MnP4 (Cc), interstitial H by r²SCAN with HSE06 band edges => zero-phonon line for hole capture in charge state 0 1.08 eV, relaxation energy E<sub>rel</sub> (hole capture, initial charge 0) 0.38 eV, average phonon energy for hole capture in charge state 0 47 meV, lower limit of the Huang-Rhys parameter for hole capture at q = 0 8.1, classical hole capture barrier (q = 0) 0.33 eV, photoluminescence peak energy for radiative recombination of a valence-band hole with the defect in charge state 0 0.70 eV
hexagonal ordered RbZnAs<sub>0.5</sub>P<sub>0.5</sub> (P-6m2), Gd<sub>Zn</sub> center, Wyckoff 1c, x = 1/3, y = 2/3, z = 0 by r²SCAN+rVV10 with HSE06 band edges (remark: further charges may be stable) => zero-phonon line for hole capture in charge state 0 0.76 eV, relaxation energy E<sub>rel</sub> (hole capture, initial charge 0) 0.71 eV, average phonon energy for hole capture in charge state 0 10 meV, lower limit of the Huang-Rhys parameter for hole capture at q = 0 68.7, classical hole capture barrier (q = 0) 0.00 eV
MgB4 (Pnma), B vacancy, site 8d at 0.13 0.06 0.44 by r²SCAN with HSE06 band edges (remark: further charges may be stable) => zero-phonon line for hole capture in charge state -2 0.40 eV, relaxation energy E<sub>rel</sub> (hole capture, initial charge -2) 0.37 eV, average phonon energy for hole capture in charge state -2 56 meV, lower limit of the Huang-Rhys parameter for hole capture at q = -2 6.7, classical hole capture barrier (q = -2) 0.00 eV
wurtzite-derived magnesium germanium nitride, Al<sub>Ge</sub> center by r²SCAN with HSE06 band edges (remark: further charges may be stable) => zero-phonon line for electron capture in charge state 0 3.21 eV, lattice relaxation energy for electron capture by the 0 charge state 0.55 eV, average vibrational quantum for electron capture by a centre of charge 0 70 meV, lower bound to the Huang-Rhys S factor for electron capture at a centre in charge state 0 7.9, classical barrier for nonradiative electron capture in the 0 charge state 3.19 eV, photoluminescence peak energy for radiative recombination of a conduction-band electron with the defect in charge state 0 2.66 eV
hexagonal molybdenum disulfide (P6<sub>3</sub>/mmc), H<sub>i</sub> center by r²SCAN+rVV10 with HSE06 band edges (remark: The perfect crystal gains by a distortion that a defect or a carrier set off in another calculation, so it is probably unstable at 0 K, and these numbers are for the undistorted form) => zero-phonon line for hole capture in charge state 0 1.27 eV, relaxation energy E<sub>rel</sub> (hole capture, initial charge 0) 0.73 eV, photoluminescence peak energy for radiative recombination of a valence-band hole with the defect in charge state 0 0.54 eV, PL FWHM (300 K, hole capture, initial charge 0) 0.49 eV
trigonal BiB<sub>2</sub>O<sub>4</sub>F (P3<sub>2</sub>), Vac<sub>B</sub> center, 3a site at (0.02, 0.4, 0.45) by r²SCAN with HSE06 band edges (remark: further charges may be stable) => zero-phonon line for electron capture in charge state -2 3.80 eV, lattice relaxation energy for electron capture by the -2 charge state 1.41 eV, average vibrational quantum for electron capture by a centre of charge -2 53 meV, lower bound to the Huang-Rhys S factor for electron capture at a centre in charge state -2 26.6, classical barrier for nonradiative electron capture in the -2 charge state 1.01 eV, photoluminescence peak energy for radiative recombination of a conduction-band electron with the defect in charge state -2 2.39 eV
rhombohedral barium titanate (R3m), Fe<sub>Ba</sub> center by r²SCAN with HSE06 band edges (remark: further charges may be stable) => zero-phonon line for hole capture in charge state 0 2.42 eV, relaxation energy E<sub>rel</sub> (hole capture, initial charge 0) 1.67 eV, average phonon energy for hole capture in charge state 0 38 meV, lower limit of the Huang-Rhys parameter for hole capture at q = 0 43.7, classical hole capture barrier (q = 0) 0.08 eV
cubic lithium thallium titanium sulfide (Li<sub>3</sub>TlTiS<sub>4</sub>) (P-43m), H<sub>i</sub> center by r²SCAN+rVV10 with HSE06 band edges => zero-phonon line for hole capture in charge state -1 2.22 eV, relaxation energy E<sub>rel</sub> (hole capture, initial charge -1) 1.02 eV, photoluminescence peak energy for radiative recombination of a valence-band hole with the defect in charge state -1 1.20 eV, PL FWHM (300 K, hole capture, initial charge -1) 0.56 eV
monoclinic calcium platinum tin oxide (Ca<sub>2</sub>PtSnO<sub>6</sub>) (P2<sub>1</sub>/c), La<sub>Ca</sub> center by r²SCAN with HSE06 band edges (remark: further charges may be stable) => zero-phonon line for hole capture in charge state 0 2.26 eV, relaxation energy E<sub>rel</sub> (hole capture, initial charge 0) 0.81 eV, average phonon energy for hole capture in charge state 0 64 meV, lower limit of the Huang-Rhys parameter for hole capture at q = 0 12.6, classical hole capture barrier (q = 0) 0.66 eV, photoluminescence peak energy for radiative recombination of a valence-band hole with the defect in charge state 0 1.46 eV
zircon-type scandium vanadate (I4<sub>1</sub>/amd), Cl<sub>O</sub> center by HSE06 hybrid DFT (remark: further charges may be stable) => zero-phonon line for hole capture in charge state 0 2.83 eV, relaxation energy E<sub>rel</sub> (hole capture, initial charge 0) 1.13 eV, average phonon energy for hole capture in charge state 0 78 meV, lower limit of the Huang-Rhys parameter for hole capture at q = 0 14.6, classical hole capture barrier (q = 0) 0.63 eV, photoluminescence peak energy for radiative recombination of a valence-band hole with the defect in charge state 0 1.69 eV
NbFeSb (F-43m), Nb vacancy by r²SCAN with HSE06 band edges => zero-phonon line for hole capture in charge state -2 0.68 eV, relaxation energy E<sub>rel</sub> (hole capture, initial charge -2) 0.08 eV, photoluminescence peak energy for radiative recombination of a valence-band hole with the defect in charge state -2 0.60 eV, PL FWHM (300 K, hole capture, initial charge -2) 0.15 eV
ferroelectric orthorhombic zirconia, Nb<sub>Zr</sub> center by HSE06 hybrid DFT => zero-phonon line for hole capture in charge state 0 3.69 eV, relaxation energy E<sub>rel</sub> (hole capture, initial charge 0) 0.92 eV, average phonon energy for hole capture in charge state 0 75 meV, lower limit of the Huang-Rhys parameter for hole capture at q = 0 12.2, classical hole capture barrier (q = 0) 2.10 eV, photoluminescence peak energy for radiative recombination of a valence-band hole with the defect in charge state 0 2.77 eV
wurtzite-derived Mg<sub>2</sub>SbN<sub>3</sub>, N<sub>Sb</sub> center by r²SCAN with HSE06 band edges => zero-phonon line for electron capture in charge state +1 1.63 eV, lattice relaxation energy for electron capture by the +1 charge state 0.70 eV, average vibrational quantum for electron capture by a centre of charge +1 78 meV, lower bound to the Huang-Rhys S factor for electron capture at a centre in charge state +1 9.0, classical barrier for nonradiative electron capture in the +1 charge state 0.31 eV, photoluminescence peak energy for radiative recombination of a conduction-band electron with the defect in charge state +1 0.93 eV
monoclinic Ca<sub>3</sub>ZrSi<sub>2</sub>O<sub>9</sub> (P2<sub>1</sub>/c), Ca<sub>Zr</sub> center by r²SCAN with HSE06 band edges => zero-phonon line for electron capture in charge state -1 4.40 eV
monoclinic cesium gallium selenide (CsGaSe<sub>3</sub>) (P2<sub>1</sub>/c), H<sub>i</sub> center by r²SCAN+rVV10 with HSE06 band edges => zero-phonon line for electron capture in charge state 0 1.62 eV, lattice relaxation energy for electron capture by the 0 charge state 0.93 eV, average vibrational quantum for electron capture by a centre of charge 0 46 meV, classical barrier for nonradiative electron capture in the 0 charge state 0.13 eV, photoluminescence peak energy for radiative recombination of a conduction-band electron with the defect in charge state 0 0.69 eV, emission FWHM at 300 K for electron capture in charge state 0 0.58 eV
BaMg3TiN4 (Cm), Mg on Ba's site by r²SCAN with HSE06 band edges => zero-phonon line for hole capture in charge state -1 2.89 eV, relaxation energy E<sub>rel</sub> (hole capture, initial charge -1) 0.68 eV, average phonon energy for hole capture in charge state -1 52 meV, lower limit of the Huang-Rhys parameter for hole capture at q = -1 12.9, photoluminescence peak energy for radiative recombination of a valence-band hole with the defect in charge state -1 2.21 eV
monoclinic strontium aluminum phosphide (Sr<sub>3</sub>Al<sub>2</sub>P<sub>4</sub>) (C2/c), O<sub>P</sub> center, 8f (0.16, 0.08, 0.58) by r²SCAN with HSE06 band edges => zero-phonon line for hole capture in charge state 0 1.74 eV, relaxation energy E<sub>rel</sub> (hole capture, initial charge 0) 1.01 eV, average phonon energy for hole capture in charge state 0 24 meV, classical hole capture barrier (q = 0) 0.14 eV, photoluminescence peak energy for radiative recombination of a valence-band hole with the defect in charge state 0 0.74 eV, PL FWHM (300 K, hole capture, initial charge 0) 0.56 eV
3R-tungsten disulfide (R3m), Vac<sub>W</sub> center by r²SCAN+rVV10 with HSE06 band edges (remark: further charges may be stable) => zero-phonon line for hole capture in charge state -2 0.81 eV, relaxation energy E<sub>rel</sub> (hole capture, initial charge -2) 0.05 eV, photoluminescence peak energy for radiative recombination of a valence-band hole with the defect in charge state -2 0.76 eV, PL FWHM (300 K, hole capture, initial charge -2) 0.12 eV
tetragonal barium hafnium oxide (Ba<sub>3</sub>Hf<sub>2</sub>O<sub>7</sub>) (I4/mmm), Dy<sub>Ba</sub> center, reduced coordinates (0, 0, 0.19), position 4e by r²SCAN with HSE06 band edges (remark: further charges may be stable) => zero-phonon line for hole capture in charge state 0 4.84 eV, relaxation energy E<sub>rel</sub> (hole capture, initial charge 0) 1.31 eV, average phonon energy for hole capture in charge state 0 39 meV, classical hole capture barrier (q = 0) 2.37 eV, photoluminescence peak energy for radiative recombination of a valence-band hole with the defect in charge state 0 3.53 eV, PL FWHM (300 K, hole capture, initial charge 0) 0.67 eV
W2InAgO8 (P2/c, no. 13), Tm at the Ag position by r²SCAN with HSE06 band edges (remark: further charges may be stable) => zero-phonon line for hole capture in charge state +1 2.51 eV, relaxation energy E<sub>rel</sub> (hole capture, initial charge +1) 0.71 eV, average phonon energy for hole capture in charge state +1 72 meV, lower limit of the Huang-Rhys parameter for hole capture at q = +1 9.8, classical hole capture barrier (q = +1) 1.14 eV, photoluminescence peak energy for radiative recombination of a valence-band hole with the defect in charge state +1 1.80 eV
tetragonal germanium disulfide (I-42d), N<sub>S</sub> center by r²SCAN with HSE06 band edges => zero-phonon line for electron capture in charge state 0 2.48 eV, lattice relaxation energy for electron capture by the 0 charge state 0.64 eV, average vibrational quantum for electron capture by a centre of charge 0 39 meV, lower bound to the Huang-Rhys S factor for electron capture at a centre in charge state 0 16.4, classical barrier for nonradiative electron capture in the 0 charge state 1.31 eV, photoluminescence peak energy for radiative recombination of a conduction-band electron with the defect in charge state 0 1.84 eV
Ca8AsP3I4 (R-3m), Mn on Ca's site, site 18h at 0.16 0.84 0.6 by r²SCAN+rVV10 with HSE06 band edges => zero-phonon line for electron capture in charge state +1 1.93 eV, lattice relaxation energy for electron capture by the +1 charge state 0.36 eV, average vibrational quantum for electron capture by a centre of charge +1 32 meV, photoluminescence peak energy for radiative recombination of a conduction-band electron with the defect in charge state +1 1.57 eV
cubic Y<sub>3</sub>Au<sub>3</sub>Bi<sub>4</sub> intermetallic (I-43d), Bi<sub>i</sub> center by r²SCAN+rVV10 with HSE06 band edges (remark: further charges may be stable) => zero-phonon line for hole capture in charge state +2 0.44 eV, relaxation energy E<sub>rel</sub> (hole capture, initial charge +2) 0.09 eV, average phonon energy for hole capture in charge state +2 10 meV, lower limit of the Huang-Rhys parameter for hole capture at q = +2 9.6, classical hole capture barrier (q = +2) 0.32 eV, photoluminescence peak energy for radiative recombination of a valence-band hole with the defect in charge state +2 0.34 eV
4H-silicon carbide (P6<sub>3</sub>mc), Ta<sub>Si</sub> center, 2a site at (0, 0, 0) by DD-RSH-CAM (remark: further charges may be stable) => zero-phonon line for hole capture in charge state 0 2.61 eV, relaxation energy E<sub>rel</sub> (hole capture, initial charge 0) 0.36 eV, average phonon energy for hole capture in charge state 0 82 meV, lower limit of the Huang-Rhys parameter for hole capture at q = 0 4.4, classical hole capture barrier (q = 0) 3.57 eV, photoluminescence peak energy for radiative recombination of a valence-band hole with the defect in charge state 0 2.26 eV
tetragonal sodium praseodymium oxide (NaPrO<sub>2</sub>) (I4<sub>1</sub>/amd), Vac<sub>Pr</sub> center by r²SCAN with HSE06 band edges => zero-phonon line for electron capture in charge state -2 2.76 eV, lattice relaxation energy for electron capture by the -2 charge state 0.98 eV, average vibrational quantum for electron capture by a centre of charge -2 46 meV, lower bound to the Huang-Rhys S factor for electron capture at a centre in charge state -2 21.4, classical barrier for nonradiative electron capture in the -2 charge state 0.81 eV, photoluminescence peak energy for radiative recombination of a conduction-band electron with the defect in charge state -2 1.78 eV
tetragonal lanthanum copper oxyselenide (P4/nmm), Vac<sub>Se</sub> center by r²SCAN with HSE06 band edges (remark: further charges may be stable) => zero-phonon line for hole capture in charge state -2 2.18 eV, relaxation energy E<sub>rel</sub> (hole capture, initial charge -2) 0.41 eV, average phonon energy for hole capture in charge state -2 18 meV, lower limit of the Huang-Rhys parameter for hole capture at q = -2 22.3, photoluminescence peak energy for radiative recombination of a valence-band hole with the defect in charge state -2 1.77 eV
orthorhombic strontium titanate (Imma), Vac<sub>Ti</sub> center by r²SCAN with HSE06 band edges (remark: further charges may be stable; By its imaginary polar vibration the perfect crystal would distort at 0 K, and these numbers are for the undistorted form) => zero-phonon line for electron capture in charge state +1 2.29 eV, lattice relaxation energy for electron capture by the +1 charge state 1.11 eV, average vibrational quantum for electron capture by a centre of charge +1 95 meV, lower bound to the Huang-Rhys S factor for electron capture at a centre in charge state +1 11.7, classical barrier for nonradiative electron capture in the +1 charge state 0.32 eV, photoluminescence peak energy for radiative recombination of a conduction-band electron with the defect in charge state +1 1.18 eV
monoclinic ordered MgTe<sub>0.5</sub>Se<sub>0.5</sub> (Cm), N<sub>Se</sub> center, 2a site at (0.18, 0, 0.05) by r²SCAN+rVV10 with HSE06 band edges (remark: further charges may be stable) => zero-phonon line for electron capture in charge state 0 2.48 eV, lattice relaxation energy for electron capture by the 0 charge state 0.69 eV, average vibrational quantum for electron capture by a centre of charge 0 21 meV, lower bound to the Huang-Rhys S factor for electron capture at a centre in charge state 0 32.4, classical barrier for nonradiative electron capture in the 0 charge state 1.15 eV, photoluminescence peak energy for radiative recombination of a conduction-band electron with the defect in charge state 0 1.79 eV
scheelite-type potassium pertechnetate, N<sub>O</sub> center by r²SCAN with HSE06 band edges => zero-phonon line for electron capture in charge state 0 1.37 eV, lattice relaxation energy for electron capture by the 0 charge state 0.69 eV, average vibrational quantum for electron capture by a centre of charge 0 77 meV, lower bound to the Huang-Rhys S factor for electron capture at a centre in charge state 0 9.0, photoluminescence peak energy for radiative recombination of a conduction-band electron with the defect in charge state 0 0.68 eV
C (Fd-3m), Se on C's site by r²SCAN with HSE06 band edges => zero-phonon line for hole capture in charge state +1 2.85 eV, relaxation energy E<sub>rel</sub> (hole capture, initial charge +1) 0.65 eV, average phonon energy for hole capture in charge state +1 93 meV, lower limit of the Huang-Rhys parameter for hole capture at q = +1 6.9, classical hole capture barrier (q = +1) 1.89 eV, photoluminescence peak energy for radiative recombination of a valence-band hole with the defect in charge state +1 2.21 eV
anhydrite (calcium sulfate), Li<sub>Ca</sub> center by r²SCAN with HSE06 band edges (remark: further charges may be stable) => zero-phonon line for electron capture in charge state 0 6.31 eV, lattice relaxation energy for electron capture by the 0 charge state 1.44 eV, average vibrational quantum for electron capture by a centre of charge 0 79 meV, lower bound to the Huang-Rhys S factor for electron capture at a centre in charge state 0 18.3, classical barrier for nonradiative electron capture in the 0 charge state 4.11 eV, photoluminescence peak energy for radiative recombination of a conduction-band electron with the defect in charge state 0 4.87 eV
monoclinic magnesium hafnium oxide (Mg<sub>2</sub>HfO<sub>4</sub>) (C2/m), Mg<sub>Hf</sub> center by r²SCAN with HSE06 band edges (remark: further charges may be stable) => zero-phonon line for electron capture in charge state -1 3.42 eV, lattice relaxation energy for electron capture by the -1 charge state 1.38 eV, average vibrational quantum for electron capture by a centre of charge -1 59 meV, lower bound to the Huang-Rhys S factor for electron capture at a centre in charge state -1 23.2, classical barrier for nonradiative electron capture in the -1 charge state 0.76 eV, photoluminescence peak energy for radiative recombination of a conduction-band electron with the defect in charge state -1 2.05 eV